DFT results

Within GGA-PBEsol, ilmenite CdTiO3 (R-3) is found to have a cell volume V (hexagonal axes) of 350.7 Å³, a number of atoms in the cell of 30 and a volume per atom of 11.69 Å³. Y3GaSe2 (Immm) was studied in MACE-MPA-0 (machine-learned potential), where its unit cell volume equals 296.7 Å³ and its number of atoms in the cell equals 12. Within MACE-MPA-0 (a learned potential that was trained on PBE), at its own relaxed structure and not DFT's, C15 ZrCo2 is found to have a unit cell volume (24 atoms) of 333.4 Å³ and a volume per atom of 13.89 Å³. Within GGA-PBEsol, Nb5Cd (Cmmm) is found to have a unit cell volume (Z = 2) of 213.2 Å³ and a volume per atom of 17.77 Å³. Within EAM (force field), TaW2 (I4/mmm) is found to have a unit cell volume (6 atoms) of 98.65 Å³. hexagonal Y2O3 (P-3m1) was studied in GGA-PBEsol, where its unit-cell volume (5 atoms) equals 66.13 Å³. HfZr3Se8 (C2/c) was studied in GGA-PBEsol, where its volume of the conventional unit cell (48 atoms) equals 1109 Å³. CaMgF4 (I41/a) was studied in GGA-PBE, where its volume of the unit cell equals 312.2 Å³, its number of formula units Z equals 4 and its volume per atom equals 13.01 Å³. Within r2SCAN meta-GGA, TiN is found to have a unit cell volume of 75.82 Å³ and a number of atoms in the cell of 8. Within r2SCAN meta-GGA, Ba2TlTaO6 (Fm-3m) is found to have a volume of the unit cell of 599.3 Å³ and a number of atoms in the cell of 40. Within SCAN+rVV10, CdGeSe2 (P4/mmm) is found to have a conventional cell volume (Z = 1) of 89.04 Å³ and a volume per atom of 22.26 Å³. Within MS0, Sc2NiAl (P4/mmm) is found to have a volume of the unit cell of 70.20 Å³ and a number of atoms in the cell of 4. In2PSb (C2/m) was studied in PET-OMat-S (machine-learned potential), where its unit cell volume equals 201.1 Å³, its number of formula units Z equals 2 and its volume per atom equals 25.14 Å³. Within HSE06 hybrid DFT, Ni8Si (I4/mmm) (remark: doubtful) is found to have a volume of the unit cell (Z = 2) of 195.9 Å³. YNi4Si (Cmmm) was studied in HISS, where its cell volume V (12 atoms) equals 158.3 Å³. 1T-SnSe2 was studied in PBE+D3(BJ), where its unit cell volume (Z = 1) equals 76.52 Å³ and its volume per atom equals 25.51 Å³.